PBEsol+DMFT gives Heusler CrFe2Ga (Fm-3m) an electronic specific heat coefficient C_el/T of 39.532 mJ/(mol K²).
r²SCAN gives Fe1 Ru2 Ta3 (P4/mmm) a distance to the convex hull of 32 meV atom⁻¹, an E_coh of 7.14 eV atom⁻¹, a total DOS at the Fermi energy of 0.53 per eV per atom, an unrenormalised electronic heat capacity coefficient of 7.56 mJ/(mol K²), a volumetric mass density of 14.45 g/cm³ and a spin-orbit-corrected formation energy per atom of -0.303 eV atom⁻¹.
r²SCAN predicts that Au3 Ca2 Ge2 (C2/m) has a distance to the convex hull of 116 meV atom⁻¹, an E_coh of 3.75 eV atom⁻¹, a total DOS at the Fermi energy of 0.31 per eV per atom, an unrenormalised electronic heat capacity coefficient of 5.04 mJ/(mol K²), a volumetric mass density of 9.34 g/cm³ and a spin-orbit-corrected formation energy per atom of -0.585 eV atom⁻¹.
r²SCAN gives Al2 As1 Ga1 N2 (P21) a min. optical phonon freq. at Γ (imag. as negative) of 125.2 1/cm, an average linear CTE at 300 K of 3.936 10⁻⁶/K, a thermodynamic Grüneisen parameter γ_th at 300 K of 0.761, a heat capacity C_p at 300 K of 112.32 J/(mol K) and an entropy at 298.15 K of 105.24 J/(mol K).
PBEsol+DMFT predicts that Al1 Co2 Ti1 (Fm-3m) (constrained to the TiAg2Al lattice) has an electronic specific heat coefficient C_el/T of 51.92 mJ/(mol K²).
r²SCAN predicts that Ba1 Ga2 Si2 Sr2 (Immm) has a distance to the convex hull of 5 meV atom⁻¹, an E_coh of 3.52 eV atom⁻¹, a total DOS at the Fermi energy of 0.27 per eV per atom, an unrenormalised electronic heat capacity coefficient of 4.48 mJ/(mol K²) and a volumetric mass density of 4.27 g/cm³.
r²SCAN predicts that Li4 Pa1 Se8 Y3 (R-3m) has a distance to the convex hull of 27 meV atom⁻¹, an E_coh of 4.66 eV atom⁻¹, a total DOS at the Fermi energy of 0.35 per eV per atom, an unrenormalised electronic heat capacity coefficient of 13.4 mJ/(mol K²), a volumetric mass density of 5.14 g/cm³ and a spin-orbit-corrected formation energy per atom of -1.824 eV atom⁻¹.
r2SCAN, harmonic, at constant volume gives Zr2Ru5SiB2 (P4/mbm) a harmonic vibrational heat capacity at 298 K calculated with r2SCAN of 214 J/(mol K).
r²SCAN gives Cr1 K2 Pu1 S4 (P2/m) a distance to the convex hull of 78 meV atom⁻¹, an E_coh of 4.08 eV atom⁻¹, a total DOS at the Fermi energy of 0.04 per eV per atom, an unrenormalised electronic heat capacity coefficient of 0.64 mJ/(mol K²), a volumetric mass density of 4.35 g/cm³ and a spin-orbit-corrected formation energy per atom of -1.545 eV atom⁻¹.
r²SCAN predicts that B2 Na3 O6 Sc1 (P21/c) has a Cv (T = 50 K) of 35 J/(mol K), a Cv (T = 100 K) of 101 J/(mol K), a Cv (T = 200 K) of 173 J/(mol K), a Cv (T = 298 K) of 209 J/(mol K), a Cv (T = 600 K) of 262 J/(mol K) and a Cv (T = 1000 K) of 283 J/(mol K).
r²SCAN gives K2(HCO3)F·H2O (P21/m) a Cv (T = 50 K) of 50 J/(mol K), a Cv (T = 100 K) of 101 J/(mol K), a Cv (T = 200 K) of 142 J/(mol K), a Cv (T = 298 K) of 165 J/(mol K), a Cv (T = 600 K) of 209 J/(mol K) and a Cv (T = 1000 K) of 235 J/(mol K).
PBEsol+DMFT gives Au1 S2 V1 (R-3m) (at p = 5 GPa) an electronic specific heat coefficient C_el/T of 6.240 mJ/(mol K²).